DFT results

1. monoclinic Y2AgGe2 (space group C2/m, monoclinic): DFT-r2SCAN minimum Ge–Ge interatomic distance 2.54 angstrom, first-neighbor distance r(Ag–Ge) 2.60 angstrom, first-neighbor distance r(Y–Ge) 2.98 angstrom
2. hexagonal Hf3CoCu2Al3 (space group P-62m, hexagonal): DFT-r2SCAN average QTAIM charge of Hf 1.48 e, average QTAIM charge of Co -3.36 e, average QTAIM charge of Cu -2.33 e, average QTAIM charge of Al 1.20 e
3. monoclinic Ta2V3B2 (space group C2/m, monoclinic): DFT-r2SCAN volume-normalized absorption cross section of a small nanosphere in water (400–700 nm) 11 μm²/μm³, volume-normalized absorption cross section of a small nanosphere in water (700–1350 nm) 4.8 μm²/μm³
4. Ca6ZrS8 (space group Fm-3m): DFT-PBEsol formation enthalpy -2.1 eV per atom
5. Fe3GaAl (space group R-3m): DFT-r2SCAN net magnetization 1.10 T, spin polarisation at the Fermi level -22 %
6. C14H17N3O3 (space group P-1): r²SCAN+rVV10 shifted to the HSE06 gap theoretical offset of the absorption onset above the band gap 0.05 eV, direct absorption edge (α = 10 μm⁻¹) 3.53 eV, direct optical absorption coefficient α at λ = 589 nm 0.00 per μm, ideal solar conversion efficiency of a 0.5 micron thick PV cell without phonon-assisted absorption 10.0 %
7. AlRhO3 (space group P63/mmc): DFT-HSE06 high-frequency dielectric constant 4.86, refraction index 2.20, Δn 0.388, below-gap reflectance 0.141, electronic polarizability volume 6.64 Å³ per formula unit
8. rhombohedral Co3Ni2Cu2 (space group R3m, rhombohedral), Al at the Co position (next to 9 Co and 3 Ni), 8.33% Al-doped: DFT-r2SCAN density of states within about 0.4 eV of the Fermi energy 0.838 states/eV per atom, spin polarisation near the Fermi level -62.76 %, net μ_spin per cell 24.25 Bohr magnetons, largest single-site spin moment (m_max) 1.950 Bohr magnetons
9. monoclinic Ag2In2SeS3 (space group C2, monoclinic): r²SCAN+rVV10 selenium 4p band centre (filled states only, valence band top at zero) -2.67 eV, occupation n_3p per S atom 4.8, sulfur 3p band centre (filled states only, valence band top at zero) -3.10 eV
10. tetragonal Mg2HgCdSe4 (space group I-42m, tetragonal), n-type carriers: r²SCAN + spin-orbit coupling S (300 K, doping 1e+18 cm⁻³) -255 μV/K, S (300 K, doping 1e+19 cm⁻³) -95 μV/K, S (300 K, doping 1e+20 cm⁻³) -26 μV/K
11. I4/m CsAgO(101) on Cm B4C(010): r²SCAN+rVV10 minimum atom–atom distance between film and substrate 1.39 angstrom, interface dipole barrier -3.32 eV
12. B2 cobalt aluminide: DFT-r2SCAN one-dimensional r.m.s. amplitude of vibration of cobalt atoms at 298 K 0.057 angstrom, one-dimensional r.m.s. amplitude of vibration of aluminum atoms at 298 K 0.061 angstrom
13. chalcopyrite CuBTe2: HSE06+D3 theoretical lowest direct bandgap 1.76 eV, theoretical density 6.61 g/cm3
14. tetragonal ZrCu4Zn8 (space group I4/mmm, tetragonal): DFT-r2SCAN minimum Cu–Cu interatomic distance 2.43 angstrom, first-neighbor distance r(Cu–Zn) 2.48 angstrom, first-neighbor distance r(Zr–Zn) 2.96 angstrom
15. hexagonal ScGaAl (space group P-6m2, hexagonal), Ge at the Ga position, 1 in every 12 substituted: DFT-HSE06 (remark: doubtful) substitutional energy 0.3 eV
16. MgSc2S4(110)/YScO3(100) heterojunction: r²SCAN+rVV10 with HSE06 band edges valence band discontinuity ΔE_v (positive if higher in the film) 1.71 eV, conduction band discontinuity ΔE_c (positive if higher in the film) -1.98 eV